| compound | symmetry | functional | result |
|---|---|---|---|
| Nb2AlC | R-3m, rhombohedral | HSE06 | unit cell volume (hexagonal axes) 175.9 Å³; number of atoms in the cell 12 |
| MnF2 | P-3m1, trigonal | r2SCAN+U | unit cell volume 41.07 Å³; number of formula units Z 1; volume per atom 13.69 Å³ |
| Mn3Re3Cd2Ge4 | Cmmm | MACE-MPA-0 (machine-learned potential) | unit cell volume 424.6 Å³; number of atoms in the cell 24; volume per atom 17.69 Å³ |
| Pd3PtNi6 | Pm | MACE-MPA-0 (machine-learned potential) | volume of the unit cell (10 atoms) 128.9 Å³ |